{"formula": "rhombohedral Tl₂Mg₂S₃", "sg": "R-3m, rhombohedral", "xc": "r2SCAN", "unit-cell volume (hexagonal axes, 21 atoms) [Å³]": 495.2}
{"formula": "hexagonal Mn₂Ni₃Ge", "sg": "P6₃/mmc, hexagonal", "xc": "r2SCAN", "unit-cell volume (12 atoms) [Å³]": 150.2, "volume per atom [Å³]": 12.52}